{"compound": "titanium germanide (Ti2Ge)", "space_group": "I4/mmm", "method": "r2SCAN with the coupling to phonons", "r2SCAN Sommerfeld coefficient [mJ/(mol K²)]": 14.84}
{"compound": "Ti2Pt9Sn intermetallic", "space_group": "P4/mmm", "method": "r2SCAN with the coupling to phonons", "r2SCAN Sommerfeld coefficient [mJ/(mol K²)]": 9.11}